Computed values

Within r2SCAN+rVV10 with HSE06 band edges, Nd substituting for Ge in Ge4SeS3 [#2] (Wyckoff position 2i (0.38, 0.25, 0.88), at the chemical potential limit that most favours the defect) (remark: further charges may be stable) is found to have a defect formation energy at the valence band maximum (q = +1) of 0.36 eV and a defect formation energy at the valence band maximum (q = 0) of 1.98 eV.
Within r2SCAN with HSE06 band edges, O on N's site in Zn2AlO2N [Cmc21] (in equilibrium with the phases into which the crystal would decompose) (remark: further charges may be stable) is found to have a defect formation energy at the valence band maximum (q = +1) of -2.00 eV.
Al substituting for Mg in Mg2SrS3 [#164] (at the allowed chemical potentials that minimize its formation energy) was studied in r2SCAN with HSE06 band edges (remark: further charges may be stable), where its defect formation energy at the valence band maximum (q = +1) equals -1.51 eV and its defect formation energy at the valence band maximum (q = -1) equals 5.25 eV.
Within r2SCAN+rVV10 with HSE06 band edges, P on S's site in ottemannite Sn2S3 [Pnma] (site 4c at 0.02 0.25 0.39, in the growth that favours it most) (remark: further charges may be stable) is found to have a defect formation energy at the valence band maximum (q = +1) of 1.53 eV and a defect formation energy at the valence band maximum (q = -1) of 1.41 eV.
In substituting for Cd in Zn3CdSe4 [#115] (at the allowed chemical potentials that minimize its formation energy) was studied in r2SCAN+rVV10 with HSE06 band edges, where its defect formation energy at the valence band maximum (q = +1) equals -1.13 eV, its defect formation energy at the valence band maximum (q = 0) equals 0.96 eV and its defect formation energy at the valence band maximum (q = -1) equals 3.44 eV.
Within r2SCAN with HSE06 band edges, a Bi-on-In antisite defect in In5Bi3S12 [#12] (Wyckoff position 2a at (0, 0, 0), chemical potentials most favourable to the defect) is found to have a defect formation energy at the valence band maximum (q = 0) of 0.33 eV, a defect formation energy at the valence band maximum (q = -1) of 2.49 eV and a defect formation energy at the valence band maximum (q = -2) of 4.66 eV.
A native Mg interstitial in BiMg3N [#221] (at the allowed chemical potentials that minimize its formation energy) was studied in r2SCAN with HSE06 band edges (remark: further charges may be stable), where its defect formation energy at the valence band maximum (q = +2) equals 2.98 eV, its defect formation energy at the valence band maximum (q = +1) equals 4.23 eV and its defect formation energy at the valence band maximum (q = 0) equals 5.49 eV.
Within r2SCAN+rVV10 with HSE06 band edges, F on Se's site in Ag2SnSe3 [Imm2] (site 4d at 0 0.17 0.25, in the growth that favours it most) is found to have a defect formation energy at the valence band maximum (q = +1) of 1.08 eV, a defect formation energy at the valence band maximum (q = 0) of 1.13 eV and a defect formation energy at the valence band maximum (q = -1) of 1.78 eV.
Within r2SCAN+rVV10 with HSE06 band edges, Sb substituting for Te in GaBiTe [#8] (Wyckoff position 2a at (0.25, 0, 0.68), chemical potentials most favourable to the defect) is found to have a defect formation energy at the valence band maximum (q = 0) of 0.97 eV and a defect formation energy at the valence band maximum (q = -1) of 1.16 eV.
Within r2SCAN with HSE06 band edges, Te substituting for Bi in half-Heusler BiNiDy (at the allowed chemical potentials that minimize its formation energy) is found to have a defect formation energy at the valence band maximum (q = +1) of 0.40 eV and a defect formation energy at the valence band maximum (q = 0) of 0.69 eV.
Al substituting for Pb in sodium orthoplumbate [#2] (at the allowed chemical potentials that minimize its formation energy) was studied in r2SCAN with HSE06 band edges, where its defect formation energy at the valence band maximum (q = -1) equals 2.79 eV.
A missing Cu atom in Cu2AgPSe4 [#121] (at the allowed chemical potentials that minimize its formation energy) was studied in r2SCAN with HSE06 band edges, where its defect formation energy at the valence band maximum (q = 0) equals 0.27 eV and its defect formation energy at the valence band maximum (q = -1) equals 0.32 eV.